Computed values

Pt₃Ti₂CuAl₆ [Cmmm, No. 65] was studied in r2SCAN, where its mass density equals 8.579 g/cm³, its average nearest-neighbour interatomic distance equals 2.701 Å, its length of lattice vector a equals 5.610 Å, its cell length b equals 16.82 Å, its c-axis lattice parameter equals 3.720 Å and its mean distance between the titanium site and the 14 closest atoms equals 2.893 Å. SmCrTeO₆ [P3̄1c, No. 163] was studied in HSE06, where its mass density equals 6.20 g/cm³ and its E_compound − E_competing phases equals -25 meV/atom. Within r2SCAN, orthorhombic LaInO₃ is found to have a mass density of 7.12 g/cm³, an E_compound − E_competing phases of -31 meV/atom and a cohesive energy of 5.76 eV atom⁻¹. Within r2SCAN+rVV10, glassy Ga₂O₃-SnO₂-In₂O₃ (28.6 mol% Ga₂O₃ and 21.8 mol% In₂O₃, balance SnO₂) (remark: a learned potential made the glass) is found to have a ρ of 6.22 g/cm³. Within r2SCAN+rVV10, amorphous Ge16Sb7Se70Te7 (remark: a learned potential made the glass) is found to have a ρ of 4.435 g/cm³, an elastic modulus of 13.843 GPa, an average coordination number Z of 2.423, a mean bond length of 2.445 Å and an energy of formation ΔEf of -0.102 eV atom⁻¹. Y₄Hf₅N₁₀ [P2/m, No. 10] was studied in LDA, where its mass density equals 9.31 g/cm³, its E_compound − E_competing phases equals 56 meV/atom and its N(EF) equals 0.20 per eV per atom. Within r2SCAN, MnAl₂Ge [Cmcm, No. 63] is found to have a mass density of 5.06 g/cm³, an E_compound − E_competing phases of 103 meV/atom, a cohesive energy of 3.67 eV atom⁻¹ and a N(EF) of 0.15 per eV per atom. Within r2SCAN+rVV10, glassy Ta₂O₅–GeO₂–BaO (50.4 mol% Ta₂O₅, 36.1 mol% GeO₂, 13.5 mol% BaO) (remark: a learned potential made the glass) is found to have a ρ of 6.71 g/cm³. Within r2SCAN, Tl₂TeO₃ [P2₁/c, No. 14] is found to have a mass density of 7.52 g/cm³ and a cohesive energy of 3.48 eV atom⁻¹. Sc₄CoNi [C2/c, No. 15] was studied in r2SCAN (remark: elastically unstable), where its mass density equals 4.27 g/cm³. CaPd₃Ge₂ [C2/m, No. 12] was studied in r2SCAN, where its mass density equals 7.87 g/cm³, its E_compound − E_competing phases equals 7 meV/atom, its cohesive energy equals 4.40 eV atom⁻¹ and its N(EF) equals 0.42 per eV per atom. SrCuMnTe3 [P21/m] was studied in r2SCAN+rVV10, where its mass density equals 5.95 g/cm³. Within PBEsol, Sn₂ClF₅ [I4mm, No. 107] is found to have a mass density of 3.443 g/cm³, an average nearest-neighbour interatomic distance of 2.088 Å, a length of lattice vector a of 6.067 Å, a c-axis lattice parameter of 9.641 Å and a mean distance between the tin site and the 5 closest atoms of 2.173 Å. Within HSE06, Cs2InBiBr6 [Fm-3m] (-2% biaxial strain in the (001) plane) is found to have a mass density of 4.353 g/cm³, an average nearest-neighbour interatomic distance of 3.117 Å, a shortest Bi–neighbor distance in the first coordination shell of 2.835 Å, a longest Bi–neighbour distance in the first coordination sphere of 2.868 Å and an out-of-plane strain ε⊥ for the (001) orientation of 0.566 %. amorphous Si60Al29Zr11 oxide was studied in r2SCAN+rVV10 (remark: a learned potential made the glass), where its ρ equals 2.756 g/cm³, its elastic modulus equals 82.328 GPa, its mean cationic coordination number ⟨CN⟩ equals 4.230, its mean bond length equals 1.732 Å and its energy of formation ΔEf equals -3.061 eV atom⁻¹. Within r2SCAN, V₄Mn [I4/m, No. 87] is found to have a mass density of 6.81 g/cm³, an E_compound − E_competing phases of 16 meV/atom, a cohesive energy of 4.46 eV atom⁻¹ and a N(EF) of 0.94 per eV per atom. Within r2SCAN, MgIr2Si2 [I4/mmm] is found to have a mass density of 9.81 g/cm³, an E_compound − E_competing phases of 48 meV/atom, a cohesive energy of 5.76 eV atom⁻¹ and a N(EF) of 0.26 per eV per atom. Within r2SCAN, melt-quenched amorphous Fe₆₄B₂₆Ta₁₀ (remark: a learned potential made the glass) is found to have a ρ of 8.79 g/cm³. Within r2SCAN+rVV10, Ag₂PdO₂ [Immm, No. 71] is found to have a mass density of 8.79 g/cm³, an E_compound − E_competing phases of 30 meV/atom and a cohesive energy of 3.62 eV atom⁻¹. WNiB [P6̄2m, No. 189] was studied in r2SCAN, where its mass density equals 13.65 g/cm³, its E_compound − E_competing phases equals 105 meV/atom, its cohesive energy equals 6.55 eV atom⁻¹ and its N(EF) equals 0.58 per eV per atom. Within r2SCAN, melt-quenched amorphous Fe₆₂B₃₂Ta₆ (remark: a learned potential made the glass) is found to have a ρ of 8.064 g/cm³ and an energy of formation ΔEf of -0.043 eV atom⁻¹. Within r2SCAN+rVV10, glassy Si₀.₅₃Al₀.₄₇O₀.₇₁N₀.₇₁ (remark: a learned potential made the glass) is found to have a ρ of 2.969 g/cm³, an elastic modulus of 176.725 GPa, a mean cationic coordination number ⟨CN⟩ of 4.150, a mean bond length of 1.769 Å and an energy of formation ΔEf of -2.064 eV atom⁻¹. glassy HfO₂-Nb₂O₅ (molar ratio 91.3:8.7) was studied in r2SCAN+rVV10 (remark: a learned potential made the glass), where its ρ equals 8.62 g/cm³. Within r2SCAN, Y₂Zn₂Cd [P4/mbm, No. 127] is found to have a mass density of 6.181 g/cm³, an average nearest-neighbour interatomic distance of 2.807 Å, a length of lattice vector a of 7.386 Å, a c-axis lattice parameter of 4.147 Å and a mean distance between the cadmium site and the 4 closest atoms of 2.927 Å.